First-principles data

Task: estimate the r²SCAN result for CaCo4Sn12 (No. 204).
Answer: average Ca Bader charge 1.36 e, average Co Bader charge -0.54 e and average Sn Bader charge 0.07 e

Q: What does HSE06 give for a neutral cadmium antisite on the lanthanum site in La3CdAlS7 (No. 173) (24 atoms/cell)?
A: The computed energy separation between the highest filled and lowest empty states is 0.000 eV.

Q: What does r²SCAN give for the (101) facet of Er(SeO3)Cl (No. 62) (O (out of SeO) termination above Se (out of SeO) and Cl, from the bulk band edges) (remark: 4f levels left out)?
A: The surface ionisation energy is 8.00 eV.

Q: What does r²SCAN give for YNiAuSi2 (No. 119)?
A: The Si quadrupolar asymmetry parameter ηQ is 0.01.

Q: What does r²SCAN + SOC give for electrons in the conduction band of BaYGe4N7 (No. 186)?
A: The thermoelectric power at 900 K and a carrier density of 1e+18 cm⁻³ is -469 μV K⁻¹, the thermoelectric power at 900 K and a carrier density of 1e+19 cm⁻³ is -275 μV K⁻¹ and the thermoelectric power at 900 K and a carrier density of 1e+20 cm⁻³ is -111 μV K⁻¹.

Q: What does r²SCAN + SOC give for Cu2ZnSiSe4 (I-42m) (remark: The undoped crystal's own electrons and holes change the coefficient by 10 μV/K or more up to 10¹⁸ per cm³ at 900 K, and the second set's often at heavier doping and lower temperature too. Those values hang on the gap, and on giving electrons and holes the same relaxation time. r2SCAN usually makes a gap too narrow. HSE06 gives these bands a gap of 1.50 eV)?
A: The thermopower S (undoped, a direction, 600 K) is -453 μV K⁻¹, the thermopower S (undoped, a direction, 900 K) is -302 μV K⁻¹, the c-axis Seebeck coefficient αc (undoped, T = 600 K) is -437 μV K⁻¹ and the c-axis Seebeck coefficient αc (undoped, T = 900 K) is -300 μV K⁻¹.

Q: What does HSE06 give for a defect pair of an oxygen dopant on a selenium site and a rhenium dopant on a tungsten site in 2H-WSe2 (No. 194)?
A: The (+/0) donor level above the valence band is 0.93 eV, the (+/0) donor level below the conduction band is 0.52 eV, the (0/-) acceptor level above the valence band is 1.43 eV and the (0/-) acceptor level below the conduction band is 0.01 eV.

Q: What does r²SCAN give for SrCaAuGa (Amm2)?
A: The main component Vzz of the EFG tensor at Sr is -2.39 ×10²¹ V/m², the Sr quadrupolar asymmetry parameter ηQ is 0.82, the magnitude of CQ(Sr) is 17.6 MHz, the Sr NQR frequency ν_NQR (highest line) is 2.77 MHz, the main component Vzz of the EFG tensor at Ca is 1.13 ×10²¹ V/m² and the Ca quadrupolar asymmetry parameter ηQ is 0.63.

Q: What does r²SCAN give for Sc2PdAuGa4 (Amm2) (remark: metallic, and in good metals electrons carry most of the heat)?
A: The B/G ratio is 1.95, the longitudinal speed of sound is 4.90 km s⁻¹, the S-wave velocity VS is 2.70 km s⁻¹, the mean sound velocity vm is 3.01 km s⁻¹, the ΘD is 348 K and the κph,min is 0.86 W/m·K.

Task: estimate the r²SCAN+rVV10 result for C10H12CdN4O4 (No. 2).
Answer: elastic tensor component C45 3.5 GPa, elastic tensor component C46 0.1 GPa and elastic tensor component C56 -1.1 GPa

Q: What does GW (G0W0 from r²SCAN) give for LiNbO3-type LiTaO3?
A: The computed direct gap Eg,dir is 5.540 eV.
As measured, LiTaO3 (R3c) has a smallest direct gap of 4.9 eV (298 K).

Task: estimate the r²SCAN result for glassy Fe0.84B0.16 (remark: a learned potential made the glass).
Answer: mass per unit volume 7.41 g/cm^3

Task: estimate the HSE06 result for ordered CdSe0.5S0.5 (No. 33).
Answer: computed Eg (direct) 1.84 eV, theoretical density 5.13 g/cm^3 and E_hull (compound itself excluded from the hull) 3 meV atom⁻¹

Q: What does r²SCAN with HSE06 band edges give for a nitrogen dopant on an oxygen site in InGeO3 (No. 162) (remark: further charges may be stable)?
A: The (0/-) acceptor level above the valence band is 1.74 eV and the (0/-) acceptor level below the conduction band is 1.00 eV.

Q: What does r²SCAN give for Sc6RhBi2 (No. 189)?
A: The plasma frequency ωp is 1.91 eV, the root-mean-square Fermi velocity is 2.45 ×10⁵ m/s, the electrical resistivity times electron MFP is 35.0 ×10⁻¹⁶ Ω m², the lowest free-carrier plasma energy is 1.37 eV, the maximum plasma frequency is 2.69 eV and the electrical resistivity times electron mean free path (ρ·λ) for transport along the best axis is 18.4 ×10⁻¹⁶ Ω m².

Task: estimate the HSE06 result for RhAgNiAl5 (P3m1) (at 6 GPa).
Answer: average volume per atom 14.5 A^3/atom

Q: What does PET-OMat-S (machine-learned potential) give for Ni4Au (C2/m)?
A: The B0 is 183 GPa.

Q: What does r²SCAN give for SrMnOS (Cmc21)?
A: The average volume per atom is 20.1 A^3/atom.

Task: estimate the HSE06 result for Rb3Mo2N5 (No. 167).
Answer: computed band gap 2.18 eV

Task: estimate the r²SCAN result for Rb2GdF6 (No. 189).
Answer: 2p orbital population per F atom (occupied states) 5.6 and barycentre of the filled part of the F 2p band referenced to the Fermi energy -1.26 eV

Task: estimate the GGA-PBEsol result for ordered Ba0.5Sr0.5AuP (No. 164).
Answer: elastic modulus C44 34.31 GPa, isotropic Poisson ratio (VRH) 0.263, longitudinal acoustic velocity (polycrystalline average) 3.876 km s⁻¹, polycrystalline shear wave velocity 2.199 km s⁻¹ and θD from elastic constants 253.8 K

Task: estimate the r²SCAN+rVV10 result for NH4Eu(SO4)2 (No. 14).
Answer: magnetic moment 0.38 μB per atom

Task: estimate the HSE06 result for an interstitial hydrogen atom in SrSiN2 (No. 14).
Answer: (+/-) transition level above the valence band 2.35 eV and (+/-) transition level below the conduction band 1.72 eV

Task: estimate the r²SCAN result for WNi5Ir6 (No. 71).
Answer: mean Bader atomic volume of tungsten 11.7 Å³, mean Bader atomic volume of nickel 9.7 Å³ and mean Bader atomic volume of iridium 15.7 Å³

Task: estimate the GGA-PBEsol result for the neutral hafnium vacancy in ordered Hf0.5Ti0.5C (No. 129) (32-atom supercell, referenced to the pure elements).
Answer: ΔEf 9.39 eV

Task: estimate the PET-OMat-S (machine-learned potential) result for TlGa3Te4S4 (No. 1).
Answer: arithmetic mean of the Voigt and Reuss shear moduli 9.36 GPa, polycrystalline Young's modulus (Hill) 23.17 GPa, highest phonon frequency at q = 0 for the cell used in the calculation 274.8 cm⁻¹, isotropic Poisson ratio (VRH) 0.238, longitudinal acoustic velocity (polycrystalline average) 2.288 km s⁻¹ and polycrystalline shear wave velocity 1.342 km s⁻¹

Task: estimate the r²SCAN+rVV10 result for BaMgPd (No. 63).
Answer: 450 nm reflectance 49 %, 550 nm reflectance 47 %, 633 nm reflectance 57 % and 650 nm reflectance 58 %

Task: estimate the HSE06 + SOC result for SrPt4As6 (No. 15).
Answer: ratio of electrical conductivity to relaxation time at 300 K without doping 0.00016 ×10¹⁸ per Ω m s, ratio of electrical conductivity to relaxation time at 600 K without doping 0.057 ×10¹⁸ per Ω m s and ratio of electrical conductivity to relaxation time at 900 K without doping 0.53 ×10¹⁸ per Ω m s

Q: What does the RPA on formation and cohesion (on r²SCAN's orbitals) give for Al5O3N3 (No. 25)?
A: The cohesive energy in the random-phase approximation is 5.74 eV/atom and the ΔEf^RPA is -2.30 eV/atom.

Q: What does r²SCAN give for ZrAl3-type Pd3Tl?
A: The orbital-resolved DOS at EF for Pd 4d (eV⁻¹ per Pd atom) is 0.18, the orbital-resolved DOS at EF for Tl 6s (eV⁻¹ per Tl atom) is 0.063 and the orbital-resolved DOS at EF for Tl 6p (eV⁻¹ per Tl atom) is 0.10.

Task: estimate the r²SCAN result for Pd4GaAl3 (R-3m).
Answer: spectral extent of optical hyperbolicity 0.00 eV and avg. Im ε_inter for λ from 800 to 2500 nm 1.5

Q: What does r²SCAN give for olivine-type LiMgPO4?
A: The high-frequency relative permittivity is 2.58, the ionic contribution to the dielectric constant is 4.55, the refraction index is 1.61, the n_max − n_min is 0.018, the reflectance in the transparent region below the gap is 0.054 and the electronic polarizability αe is 5.74 Å³ per formula unit.